Computed values

Formula	Theory	Optical dielectric constant	RI	Optical birefringence	Reflectivity below the band gap	Clamped-ion polarisability [Å³ per formula unit]	Highest polar LO phonon frequency [1/cm]
AlF7Na2Ni weberite	r²SCAN+U and HSE06	1.95	1.40	0.011	0.027	7.40	713